{"formula": "glassy Ta-Si-Sr-O (cation ratio Ta:Si:Sr = 59:31:10)", "xc": "r2SCAN", "remark": "a learned potential made the glass", "static dielectric constant": 12.163}
{"formula": "glassy (Al0.77La0.23)2O3", "xc": "r2SCAN", "remark": "a learned potential made the glass", "static dielectric constant": 12.860}
{"formula": "glassy germanium-selenium-sulfur (49 at.% Ge, 24 at.% Se and 27 at.% S)", "xc": "r2SCAN", "remark": "a learned potential made the glass", "static dielectric constant": 17.6}
{"formula": "amorphous In84Sn16 oxide", "xc": "r2SCAN", "remark": "a learned potential made the glass", "static dielectric constant": 16.532}
{"formula": "glassy antimony-selenium (8 at.% Sb and 92 at.% Se)", "xc": "r2SCAN+rVV10", "remark": "a learned potential made the glass", "static dielectric constant": 11.6}
{"formula": "glassy Al29Hf9.1Si3.3O38.6N19.9", "xc": "r2SCAN", "remark": "a learned potential made the glass", "static dielectric constant": 12.341}
{"formula": "glassy Hf-Al-Ta-O (cation ratio Hf:Al:Ta = 60:35:5)", "xc": "r2SCAN", "remark": "a learned potential made the glass", "static dielectric constant": 17.072}
{"formula": "glassy Ba/Hf-doped La2O3 (5 cation % Ba and 5 cation % Hf)", "xc": "r2SCAN", "remark": "a learned potential made the glass", "static dielectric constant": 22.914}
{"formula": "glassy Si29.2B10.8O31.2N28.8", "xc": "r2SCAN", "remark": "a learned potential made the glass", "static dielectric constant": 5.115}
{"formula": "glassy P-doped SiO2 (15 cation % P)", "xc": "r2SCAN", "remark": "a learned potential made the glass", "static dielectric constant": 4.059}
{"formula": "glassy Si-B-Al-O (cation ratio Si:B:Al = 68:20:12)", "xc": "r2SCAN", "remark": "a learned potential made the glass", "static dielectric constant": 3.877}
{"formula": "glassy In-Sn-Si-O (cation ratio In:Sn:Si = 46:29:25)", "xc": "r2SCAN", "remark": "a learned potential made the glass", "static dielectric constant": 12.852}
{"formula": "glassy Al22.6Hf9.8Si6.6O49.4N11.6", "xc": "r2SCAN", "remark": "a learned potential made the glass", "static dielectric constant": 11.109}
{"formula": "glassy La15.3Zr12.2Hf10.7O48.2N13.6", "xc": "r2SCAN", "remark": "a learned potential made the glass", "static dielectric constant": 22.108}
{"formula": "glassy (Si0.3Zr0.11Te0.59)O2", "xc": "r2SCAN", "remark": "a learned potential made the glass", "static dielectric constant": 14.624}